Computed values

## copper tungsten sulfide/MoSi$_{2}$N$_{4}$ vdW heterojunction
r2SCAN+rVV10 results
interlayer binding energy per unit area: 15.54 meV/Å^2
van der Waals gap: 3.225 angstrom
interfacial dipole shift: 0.08 eV

## MoSeS on WSSe
r2SCAN+rVV10 results
interlayer binding energy per unit area: 17.8 meV/Å^2
van der Waals gap: 3.48 angstrom
interfacial dipole shift: 0.0864 eV

## PbBi$_{2}$Te$_{4}$/BiClTe vdW heterojunction
r2SCAN+rVV10 results
interlayer binding energy per unit area: 12.38 meV/Å^2
van der Waals gap: 3.631 angstrom
interfacial dipole shift: 0.01 eV

## PtSeS/tungsten ditelluride vdW heterojunction
r2SCAN+rVV10 results
remark: unreliable, as it has next to no gap
interlayer binding energy per unit area: 16.4 meV/Å^2
van der Waals gap: 3.56 angstrom
interfacial dipole shift: 0.282 eV